Computed values

Formula  Space group  Functional  Result
SrRuVO$_{6}$ (strontium ruthenium vanadium oxide)  P3  r²SCAN  vib. entropy (50 K) 14.4 J/(mol K); vib. entropy (100 K) 47.7 J/(mol K); vib. entropy (200 K) 118.8 J/(mol K); vib. entropy (298 K) 179.1 J/(mol K); vib. entropy (600 K) 313.2 J/(mol K); vib. entropy (1000 K) 422.1 J/(mol K)
Hf$_{3}$Ti$_{3}$CoSb$_{2}$ (hafnium titanium cobalt antimonide)  P$\bar{6}$2m  PBEsol+DMFT  Sommerfeld coefficient 17.343 mJ/(mol K²)
Cd$_{5}$Se$_{4}$S  P3m1  r2SCAN+rVV10  vib. entropy (50 K) 86 J/(mol K); vib. entropy (100 K) 185 J/(mol K); vib. entropy (200 K) 329 J/(mol K); vib. entropy (298 K) 422 J/(mol K); vib. entropy (600 K) 592 J/(mol K); vib. entropy (1000 K) 719 J/(mol K)
Ca$_{2}$Pd$_{6}$Zn$_{9}$ intermetallic  P6/mmm  r²SCAN  formation energy relative to the convex hull 103 meV per atom; crystal binding energy relative to isolated atoms 2.94 eV atom⁻¹; DOS(E$_{F}$) 0.31 per eV per atom; bare linear specific-heat coefficient γ$_{b}$ 12.6 mJ/(mol K²); density 7.08 g/cm3
AgPdF3  P21/m  r²SCAN  C$_{V}$,m at 50 K 36.5 J/(mol K); C$_{V}$,m at 100 K 66.5 J/(mol K); C$_{V}$,m at 200 K 96.0 J/(mol K); C$_{V}$,m at 298 K 109.0 J/(mol K); C$_{V}$,m at 600 K 120.0 J/(mol K); C$_{V}$,m at 1000 K 123.0 J/(mol K)
La$_{3}$GaO (lanthanum gallium oxide)  Pm$\bar{3}$m  a learned potential, harmonic, at constant volume, without any electrons' part, on a structure that the potential relaxed and DFT didn't  harmonic vibrational heat capacity at T = 298 K using a machine-learning force field (MLFF) 117.0 J/(mol K)
MoCo$_{3}$ intermetallic  I4/mmm  PBEsol+DMFT  Sommerfeld coefficient 25.700 mJ/(mol K²)
Sc$_{3}$CuAu$_{2}$Zn$_{3}$ intermetallic  P$\bar{6}$2m  r²SCAN  formation energy relative to the convex hull 0.0 meV per atom; crystal binding energy relative to isolated atoms 3.60 eV atom⁻¹; DOS(E$_{F}$) 0.57 per eV per atom; bare linear specific-heat coefficient γ$_{b}$ 12.06 mJ/(mol K²); density 8.36 g/cm3; DFT+SOC formation energy -0.603 eV atom⁻¹